First-principles data

[r²SCAN+U shifted to the HSE06 gap] rubidium lithium uranium chloride (RbLiUCl5) (space group No. 15): n(589 nm) at 3° from the a axis = 1.69, refractive index along the b axis at 589 nm = 1.69, n(589 nm) nearly ⊥ ab = 1.70
[r2SCAN] intermetallic PdPtHg2(100) slab (space group No. 139): workfunction = 4.6 eV
[r²SCAN+SOC] cesium lead cadmium bromide (Cs3PbCd2Br9) (space group No. 164): magnitude of the valence-band spin splitting = 0.00 meV, spin-splitting coefficient α_VB = 0.00 eV Å, spin splitting Δ_CB = 0.00 meV, spin-splitting parameter α of the conduction band = 0.00 eV Å
[r2SCAN] intermetallic Ba3In9Bi2 (space group No. 71): B_0 = 38 GPa